formula  symmetry  theory  result
TaCo4Ge4  P21/m  r2SCAN  volume of the unit cell (18 atoms) 240.5 Å³
AlV4S8  F-43m  r2SCANh  volume of the unit cell (Z = 4) 948.5 Å³; volume per atom 18.24 Å³
antifluorite lithium telluride  -  PET-OMAD-S (machine-learned potential)  volume of the unit cell (Z = 4) 268.0 Å³
Mg4AuCu2Ga  R-3m  r2SCAN  volume of the unit cell (hexagonal axes) 395.9 Å³; number of atoms in the cell 24
MgSc2O  R-3m  MACE-MPA-0 (machine-learned potential)  volume of the unit cell (hexagonal axes, Z = 3) 206.3 Å³; volume per atom 17.19 Å³
Sm₇Rh₃  P6₃mc  r2SCAN  volume of the unit cell (Z = 2) 541.0 Å³; volume per atom 27.05 Å³
BaTaSbO6  F-43m  PBEsol  volume of the unit cell 501.4 Å³; number of atoms in the cell 36
monoclinic aluminum niobate  -  PBEsol  volume of the unit cell (24 atoms) 282.1 Å³
Ta3WAl12  Immm  SevenNet-l3i5 (machine-learned potential)  volume of the unit cell 502.6 Å³; number of formula units Z 2
SrZnNpO5  C2/c  r2SCAN+U  volume of the unit cell (32 atoms) 488.3 Å³
Ga4TiO8  C2/m  HSE06  volume of the unit cell 289.9 Å³; number of formula units Z 2; volume per atom 11.15 Å³
LaRh  Cmcm  revPBE  volume of the unit cell 195.5 Å³; number of formula units Z 4